formula	space group	case	functional	remark	result
MnGeOSe	P4/nmm	-	r2SCAN+rVV10	-	percent change in lattice parameter a per 1% change in volume 0.38; axial strain ε<sub>c</sub> (%) at a volume strain of 1% 0.24
orthorhombic Sc<sub>5</sub>As<sub>4</sub>S	Immm	-	DFT (r2SCAN)	-	phonon-limited resistivity at 300 K along the most conductive direction (r2SCAN, with any spin-orbit correction) 17.51 μΩ-cm
trigonal CsTlHgBr<sub>6</sub>	P312	-	hybrid DFT (HSE06)	-	calculated lowest direct bandgap 2.56 eV; calculated E<sub>g</sub>^SOC 2.43 eV; calculated direct band gap with SOC 2.45 eV
rhombohedral ordered ZnSe<sub>0.75</sub>S<sub>0.25</sub>	R3m	S on the Se site, site 3a at 0 0 0.81, in the growth that favours it most	r2SCAN with HSE06 band edges	-	formation energy (E<sub>F</sub> = E<sub>g</sub>/2) 0.07 eV
monoclinic Pd<sub>3</sub>AgBi (10-1) surface	P2<sub>1</sub>/m	-	r2SCAN+rVV10	-	work function Φ 4.49 eV
Ga2AlSb3	I-4m2	-	r2SCAN+rVV10	-	m<sub>n</sub>* parallel to the (001) plane 0.10 mₑ; electron effective mass along c 0.12 mₑ
tetragonal La<sub>3</sub>Pt<sub>2</sub>B<sub>2</sub>N<sub>3</sub>	I4/mmm	-	DFT (r2SCAN)	-	E<sub>f</sub> -1.32 eV/atom
cubic NbO	Pm-3m	Li atom occupying a Nb lattice site, 8.33% Li	LAK	-	N(E) within ~0.4 eV of E<sub>F</sub> 0.307 states/eV per atom
SrZnPF	P4/nmm	La on Sr's site	hybrid DFT (HSE06)	further charges may be stable	(0/+) level relative to the valence band maximum 1.70 eV; (0/+) level's depth below the conduction band minimum 0.02 eV
CeCu2Sn2	P4/nmm, #129	-	DFT (r2SCAN)	-	n(Sn 5s) per atom summed over filled states 1.4; Sn 5s-band center vs. E<sub>F</sub> (occupied states) -7.67 eV; n(Sn 5p) per atom summed over filled states 3.0; Sn 5p-band center vs. E<sub>F</sub> (occupied states) -2.92 eV
tetragonal Ba<sub>3</sub>ZnON<sub>2</sub>	P4/mmm	-	r2SCAN+SOC	The undoped crystal's own electrons and holes change the coefficient by 10 μV/K or more up to 10¹⁸ per cm³ at 600 K and up to 10¹⁹ at 900 K, and the second set's often at heavier doping and lower temperature too. Those values, of which some even have their sign reversed, hang on the gap, and on giving electrons and holes the same relaxation time. r2SCAN usually makes a gap too narrow. HSE06 gives these bands a gap of 1.21 eV	undoped conductivity σ divided by scattering time τ at 300 K 1.8e-05 ×10¹⁸ per Ω m s; undoped conductivity σ divided by scattering time τ at 600 K 0.022 ×10¹⁸ per Ω m s; undoped conductivity σ divided by scattering time τ at 900 K 0.33 ×10¹⁸ per Ω m s
Sc3Pd2PtGa3	P-62m	-	DFT (r2SCAN)	-	electric field gradient V<sub>zz</sub> at Sc 0.57 ×10²¹ V/m²; (V<sub>xx</sub> − V<sub>yy</sub>)/V<sub>zz</sub> at the Sc site 0.57; unsigned quadrupole coupling constant (QCC) of Sc 3.05 MHz; highest Sc NQR frequency 0.632 MHz; electric field gradient V<sub>zz</sub> at Pd 17.3 ×10²¹ V/m²; (V<sub>xx</sub> − V<sub>yy</sub>)/V<sub>zz</sub> at the Pd site 0.00
CoSbS	Pbca	Se on S's site, in the growth that favours it most	r2SCAN with HSE06 band edges	-	formation energy (E<sub>F</sub> = E<sub>g</sub>/2) 0.15 eV
monoclinic KNd<sub>2</sub>NbO<sub>6</sub>	C2/m	at 600 K	DFT (r2SCAN)	-	lattice thermal conductivity κ<sub>L</sub> in the a direction 2.3 W/mK; b-direction phonon thermal conductivity k<sub>ph</sub> 2.8 W/mK; c-axis lattice thermal conductivity 2.0 W/mK
hexagonal Ba<sub>5</sub>Mn<sub>3</sub>O<sub>12</sub>F	P6<sub>3</sub>/m	-	r2SCAN+U	-	electron effective mass along c 6.2 mₑ
MgBeTe2	I-42d	at 300 K	r2SCAN+rVV10	-	median mean free path (MFP) of heat-conducting phonons 93 nm; median v<sub>g</sub> (heat carriers) 2.0 km/s; median relaxation time of heat-carrying phonons 47 ps
tetragonal Pt<sub>2</sub>AgGa	P4/mmm	-	MACE-MPA-0 (machine-learned potential)	-	average volume per atom 15.8 Å3/atom
Sr2ZnIrO6	I4/m	-	DFT (r2SCAN)	-	average vibrational frequency of the strontium atoms 125 1/cm; average vibrational frequency of the zinc atoms 178 1/cm; average vibrational frequency of the iridium atoms 202 1/cm; average vibrational frequency of the oxygen atoms 394 1/cm
Ba2Pt2Ag	Immm	(011) surface, ending in Ag over Pt and, on the other side, ending in Pt over Ba	DFT (r2SCAN)	-	avg. surface energy γ<sub>s</sub> 0.61 J/m2; average isotropic surface stress (positive = tensile) 0.7 N/m
orthorhombic TiNb<sub>4</sub>Mo<sub>3</sub>	Pmmm	-	DFT (r2SCAN)	-	r2SCAN pairing gap variation over the Fermi surface, with spin-orbit correction if any 59 %; clean-limit London penetration depth (r2SCAN, with any spin-orbit correction) 43 nm; coherence length ξ of the defect-free superconductor from r2SCAN, with any correction for spin-orbit interaction 87 nm; λ⟨ω²⟩ (r2SCAN, with any SOC correction) 283 meV²; ω<sub>log</sub> (r2SCAN, with any SOC correction) 18.1 meV
Cs2MnFe(CN)6	Fm-3m	-	DFT (r2SCAN)	-	E<sub>VBM</sub> − E<sub>VBM</sub>(opposite spin) 0.84 eV; spin splitting between the conduction band edges 0.87 eV
hexagonal Nb<sub>4</sub>ZnSnC<sub>2</sub>	P-6m2	Cu atom occupying a Zn lattice site, 1 in 4	DFT (PBEsol)	-	substitutional energy 0.68 eV
tetragonal TiGeSe	P4/nmm	-	DFT (r2SCAN)	-	unsigned quadrupole coupling constant (QCC) of Ge 53.1 MHz; highest Ge NQR frequency 8.85 MHz; electric field gradient V<sub>zz</sub> at Se -2.55 ×10²¹ V/m²; (V<sub>xx</sub> − V<sub>yy</sub>)/V<sub>zz</sub> at the Se site 0.00
rutile GeO<sub>2</sub>	P4<sub>2</sub>/mnm	F atom occupying an O lattice site, in the growth that favours it most	r2SCAN with HSE06 band edges	-	E<sub>f</sub>(q = +1, E<sub>F</sub> = E<sub>VBM</sub>) -2.16 eV; E<sub>f</sub>(q = 0, E<sub>F</sub> = E<sub>VBM</sub>) 1.55 eV